Simulation summary

crystal & symmetry & system & functional & lowest zone-centre optic mode frequency (negative when imaginary) [cm^-1] \\
\hline
orthorhombic CuRu3Ti4 & Pmmm & constrained to the Ti4Co3Cu lattice & PET-OMat-S (machine-learned potential) & 74.28 \\